DFT results

compound; symmetry; system; functional; remark; result
SrCrIn5; P4/mmm; -; r2SCAN; -; "interband ε_2 at 3 eV 9.0; interband ε_2 at 5 eV 4.7"
zinc-blende GaAs; F-43m; Ga on As's site next to S on As's site; HSE06; -; "binding energy (isolated defects minus complex) for Ga_As^0 + S_As^+ → (Ga_As–S_As)^+ 0.16 eV; binding energy (isolated defects minus complex) for Ga_As^- + S_As^+ → (Ga_As–S_As)^0 0.38 eV; binding energy (isolated defects minus complex) for Ga_As^2- + S_As^+ → (Ga_As–S_As)^- 0.61 eV"
Ba2MgAs2; Cmc21; holes in the valence band; HSE06+SOC; -; "Seebeck coefficient at 300 K and a carrier concentration of 1e+18 cm⁻³ 439 μV/K; Seebeck coefficient at 300 K and a carrier concentration of 1e+19 cm⁻³ 249 μV/K; Seebeck coefficient at 300 K and a carrier concentration of 1e+20 cm⁻³ 109 μV/K; Seebeck coefficient at 300 K and a carrier concentration of 1e+21 cm⁻³ 35 μV/K"
La3YS4; Cmmm; -; r2SCAN; -; worst-axis resistivity scaling figure of merit ρ_0 × λ 13.2 ×10⁻¹⁶ Ω m²
Ti3Ge4Si2; C222; -; vdW-DF3-opt1; doubtful: it includes the strain energy of another functional's geometry; formation energy per atom -0.5 eV per atom
Na3La3PaS8; R-3m; -; r²SCAN+rVV10; -; "energy above the convex hull 50 meV/atom; crystal binding energy relative to isolated atoms 5.24 eV per atom; calculated density 4.07 g/cm3; E_form (SOC) -2.070 eV per atom"
tetragonal GeO2(100) covered by monoclinic MoTe2(001); -; -; r²SCAN+rVV10; this method failed a lab check: work of separation; work of separation W_sep 0.27 J/m^2
Sr2FeAlO6; Fm-3m; -; HSE06; -; calculated energy gap 0.8 eV
Cu6Zn2Ga; C2/m; -; r2SCAN; -; "minimum copper–zinc bond distance d_min 2.48 Å; minimum copper–gallium bond distance d_min 2.55 Å"
InCl2I; C2/m; -; evGW0@r²SCAN; -; calculated energy gap 5.1 eV
Ba2Pt6GaAs; R-3m; -; r2SCAN; -; "optical dielectric constant (real part, 633 nm) 5.0; imaginary part of the dielectric constant at a wavelength of 633 nm 18"
Ba2SiO4; P21/m; -3.6% biaxial strain in the (100) plane; r2SCAN; doubtful: two programs disagree under PBEsol; "hole effective mass (harmonic mean over directions) 6.460 m0; energy difference ΔE with respect to the unstrained lattice 13.83 meV/atom"